Computed values

r2SCAN+rVV10 gives monoclinic As2 Au1 Ba4 Bi2 (space group C2/m, no. 12) a C_abs/V of a small sphere in water (400–700 nm) of 12 μm²/μm³ and a C_abs/V of a small sphere in water (700–1350 nm) of 3.0 μm²/μm³.
r2SCAN predicts that tetragonal Al1 Ca1 Ga1 Zn2 (space group I-4m2, no. 119) has a C_abs/V of a small sphere in water (400–700 nm) of 13 μm²/μm³ and a C_abs/V of a small sphere in water (700–1350 nm) of 7.3 μm²/μm³.
r2SCAN gives monoclinic Hf1 N4 Sc2 Y1 (space group P2/m, no. 10) a C_abs/V of a small sphere in water (400–700 nm) of 4.1 μm²/μm³ and a C_abs/V of a small sphere in water (700–1350 nm) of 35 μm²/μm³.
r2SCAN predicts that tetragonal Ce1 Ga6 (space group P4/nbm, no. 125) has a C_abs/V of a small sphere in water (400–700 nm) of 9.1 μm²/μm³ and a C_abs/V of a small sphere in water (700–1350 nm) of 3.4 μm²/μm³.
r2SCAN gives cubic Ca4 Rh7 Sn6 (space group Im-3m, no. 229) a C_abs/V of a small sphere in water (400–700 nm) of 19 μm²/μm³ and a C_abs/V of a small sphere in water (700–1350 nm) of 5.5 μm²/μm³.
r2SCAN predicts that rhombohedral Ag1 Hf4 S8 (space group R-3m, no. 166) has a C_abs/V of a small sphere in water (400–700 nm) of 5.2 μm²/μm³ and a C_abs/V of a small sphere in water (700–1350 nm) of 1.8 μm²/μm³.
r2SCAN gives hexagonal As3 Mg1 Ni6 P1 (space group P-6m2, no. 187) a C_abs/V of a small sphere in water (400–700 nm) of 18 μm²/μm³ and a C_abs/V of a small sphere in water (700–1350 nm) of 6.8 μm²/μm³.
r2SCAN predicts that monoclinic Ga3 Ge2 La2 (space group C2/m, no. 12) has a C_abs/V of a small sphere in water (400–700 nm) of 11 μm²/μm³ and a C_abs/V of a small sphere in water (700–1350 nm) of 4.7 μm²/μm³.
r2SCAN gives tetragonal Rh2 Ru1 Zr3 (space group P4/mmm, no. 123) a C_abs/V of a small sphere in water (400–700 nm) of 15 μm²/μm³ and a C_abs/V of a small sphere in water (700–1350 nm) of 6.6 μm²/μm³.
r2SCAN gives orthorhombic Pd2 Pt3 W1 (space group Cmmm, no. 65) a C_abs/V of a small sphere in water (400–700 nm) of 7.7 μm²/μm³ and a C_abs/V of a small sphere in water (700–1350 nm) of 2.9 μm²/μm³.
r2SCAN gives rhombohedral Al1 In2 Pd4 Y1 (space group R-3m, no. 166) a C_abs/V of a small sphere in water (400–700 nm) of 27 μm²/μm³ and a C_abs/V of a small sphere in water (700–1350 nm) of 4.6 μm²/μm³.
r2SCAN gives Sc6SnAs2Te3 (space group C2/m) a C_abs/V of a small sphere in water (400–700 nm) of 14 μm²/μm³ and a C_abs/V of a small sphere in water (700–1350 nm) of 7.2 μm²/μm³.